Computed values

Co6MgSc12 in Im-3 by DFT (r2SCAN) => conventional cell volume 738.7 Å³, number of atoms in the cell 38
nickel carbide in R-3c by DFT-PBEsol => volume of the conventional unit cell (hexagonal axes) 227.5 Å³, number of formula units Z 6
PbCdLa2 in Amm2 by RPBE => volume of the unit cell 277.2 Å³, number of formula units Z 2, volume per atom 34.65 Å³
NaInBi in P4/nmm by r2SCAN+rVV10 => unit cell volume 195.2 Å³, number of atoms in the cell 6, volume per atom 32.54 Å³
MgSc3Ir2 in P4/mmm by vdW-DF-cx => unit cell volume 113.8 Å³, number of atoms in the cell 6
Cd5Fe6O14 in Cmc21 by DFT (r2SCAN) => cell volume (Z = 4) 1348 Å³, volume per atom 13.48 Å³
Cu3PdZr4 in Cm by DFT (r2SCAN) => cell volume V (16 atoms) 284.8 Å³
breithauptite (NiSb) in P63/mmc by SCAN => unit-cell volume 67.36 Å³, number of formula units Z 2
AlBaS2F in P4/mmm by DFT (LDA) => unit-cell volume 91.68 Å³, number of atoms in the cell 5
V2TbK2RbO8 in P-3m1 by DFT (r2SCAN) => unit cell volume 234.1 Å³, number of formula units Z 1, volume per atom 16.72 Å³
Mg2SiS4 in I-42m by hybrid DFT (HSE06) => cell volume V 330.0 Å³, number of atoms in the cell 14
ZnPdCs2Br6 in I4/mmm by DFT (r2SCAN) => cell volume 657.8 Å³, number of formula units Z 2
ZnHg4SeTe4 in R3m by DFT (r2SCAN) => cell volume V (hexagonal axes) 988.5 Å³, number of atoms in the cell 30
SrSi2 in P4132 by DFT-PBE => cell volume V (12 atoms) 282.1 Å³
Ag2CuAl in P4/mmm by PET-OMat-S (machine-learned potential) => cell volume V 62.32 Å³, number of atoms in the cell 4, volume per atom 15.58 Å³
AlWNi2 in Fm-3m by DFT (r2SCAN) => volume of the unit cell 201.4 Å³, number of formula units Z 4